Simulation summary

BaMgF4 (space group Cmc21)
functional: r²SCAN
bulk modulus at 0 K: 56 GPa
bulk modulus at 300 K: 56 GPa
heat capacity at constant pressure at 300 K: 132.6 J/(mol K)
specific heat at 300 K: 0.558 J/(g K)
lab value: bulk modulus = 60.65 GPa (orthorhombic, 293 K, adiabatic, Hill average of single-crystal constants, ultrasonic pulse)

Mg2SiSe4 (space group Pnma)
functional: r²SCAN
bulk modulus at 0 K: 47 GPa
bulk modulus at 300 K: 46 GPa
heat capacity at constant pressure at 300 K: 162.4 J/(mol K)
specific heat at 300 K: 0.413 J/(g K)

La2ZnO4 (space group Pnma)
functional: r²SCAN
bulk modulus at 0 K: 92 GPa
bulk modulus at 300 K: 93 GPa
heat capacity at constant pressure at 300 K: 149.1 J/(mol K)
specific heat at 300 K: 0.365 J/(g K)